Computed values

crystal	symmetry	system	functional	remark	result
ZrFeRhAl	F-43m	-	hybrid DFT (HSE06)	-	ε_inf 32.6; refractive index (RI) 5.71; n_max − n_min 0.000; R (below Eg) 0.493; high-frequency polarizability α∞ 12.9 Å³ per formula unit
SrCaI2Br2	P-1	-	HSE12	-	theoretical Eg^dir 4.729 eV
Rb2GaTe3O12	R-3m	-	DFT (r2SCAN)	-	formation energy per atom -1.34 eV per atom
SrSbPO6	P312	-	DFT (PBEsol)	-	frequency of the lowest Γ-point optical mode (negative values denote imaginary frequencies) 130.3 cm^-1; average ε∞ 3.439; zero-frequency electronic refractive index (directional average) 1.854; birefringence n∥ − n⊥ relative to the optic axis -0.186
Ag2CdSnTe3S	Cm	-	r²SCAN+rVV10	-	shear elastic modulus 12.9 GPa; Young's modulus 35.4 GPa; Poisson ratio (ν) 0.37; mass density 5.83 g/cm³; bulk modulus B 46.0 GPa; universal elastic anisotropy index 1.1
non-crystalline Hf28.8Al2.7La2.7O65.8	-	-	DFT (r2SCAN)	a learned potential made the glass	static dielectric constant 18.568
LaWO4	Cmmm	-	PET-OMAD-S (machine-learned potential)	doubtful: it relaxed to a cell whose proportions differ from the given one's by over 8%	volume 14.5 Å3/atom
Cs2YPu3O12	C2/m	-	DFT (r2SCAN)	-	total spin magnetization with SOC 4.73 μB per formula unit
Ag2PdCl6	Pnnm	-	DFT (r2SCAN)	-	silver 4d occupation number per atom 9.8; centre of gravity of the occupied Ag 4d states with respect to the top of the valence band -2.15 eV; palladium 4d occupation number per atom 8.3; centre of gravity of the occupied Pd 4d states with respect to the top of the valence band -4.07 eV; chlorine 3p occupation number per atom 5.4; centre of gravity of the occupied Cl 3p states with respect to the top of the valence band -2.85 eV
HfAgZn	P4/nmm	-	SevenNet-0 (machine-learned potential)	doubtful: it relaxed to a cell whose proportions differ from the given one's by over 8%; without LO-TO splitting	maximum zone-center phonon frequency (no LO-TO splitting) 157 cm^-1
CrAl4	I4/m	-	HISS	-	theoretical energy gap 0.00 eV
Ti2PtZn2	I4/mmm	-	DFT (r2SCAN)	-	incompressibility 138 GPa
CdZn3S3Te	P3m1	+1.5% uniaxial strain along [1-100]	DFT (r2SCAN)	-	theoretical energy gap 0.63 eV
NaYbSe2	P63/mmc	-	r²SCAN+rVV10	-	average Bader charge of Na 0.86 e; average Bader charge of Yb 1.76 e; average Bader charge of Se -1.31 e
TaMnFeSn	F-43m	at 300 K	DFT (r2SCAN)	-	median mean free path of heat carriers 40 nm; thermal-conductivity-weighted median phonon group velocity 2.4 km s⁻¹; median lifetime of heat-carrying phonons 17 ps
Cs4U3Si4O17	Cm	-	r²SCAN+U	-	silicon 3p occupation number per atom 0.9; centre of gravity of the occupied Si 3p states with respect to the top of the valence band -6.25 eV; oxygen 2p occupation number per atom 4.9; centre of gravity of the occupied O 2p states with respect to the top of the valence band -4.44 eV
Zr3TiO	Pm-3m	V_{Ti}× center, 35-atom cell	DFT (r2SCAN)	-	near-Fermi-level density of states (DOS, window half-width ≈ 0.4 eV) 0.867 states/eV per atom
LiV4OF11	P1	-	r²SCAN+U	-	NV (300 K) 5.2e+20 per cm³; energy separation to the next valence band of the same spin 0.04 eV
SrSc2Si3O10	P21/m	at 300 K	DFT (r2SCAN)	-	lattice thermal conductivity 5.3 W/m-K; isotopically pure lattice thermal conductivity 5.3 W/m-K; lattice contribution to the thermal conductivity with 100 nm grains 3.8 W/m-K; lattice thermal diffusivity 2.3 mm²/s; CV 2.31 MJ/(m³ K); specific-heat-weighted anharmonic phonon linewidth in percent of frequency 1.4
Ti3GaC2	P63/mmc	-	DFT (r2SCAN)	-	coefficient of thermal expansion (CTE) in the a direction at 300 K 6.7 ×10⁻⁶ K⁻¹; coefficient of linear thermal expansion (CLTE) parallel to b at 300 K 6.7 ×10⁻⁶ K⁻¹; lattice thermal expansion coefficient (1/c)(dc/dT) at 300 K 7.6 ×10⁻⁶ K⁻¹
NiHgF6	R-3	neutral Li interstitial, 32-atom cell	PBEsol+SOC	-	total spin magnetic moment of the cell 1.001 μB; maximum spin magnetic moment on a single atom 0.242 μB; magnitude of the largest atomic orbital magnetic moment 0.011 μB
MgCo4O8	R3m	-	r²SCAN+U shifted to the HSE06 gap	-	theoretical absorption onset relative to the band gap 0.22 eV; direct optical absorption onset E_onset at 10 μm⁻¹ 2.26 eV; absorption coefficient at 589 nm from direct transitions 0.73 per μm; ideal solar cell efficiency η (thickness L = 0.5 μm, direct absorption) 18.9 %
Ca2Pd4AuSb3	P-4m2	-	DFT (r2SCAN)	-	ε′(633 nm) -6.4; imaginary relative permittivity (2nk) at 633 nm 10
O1-nickel(IV) oxide	P-3m1	+1.6% uniaxial strain along [1-100], other dimensions held	HSE06+D3	doubtful	hole eff. mass (directional harmonic avg.) 1.833 m0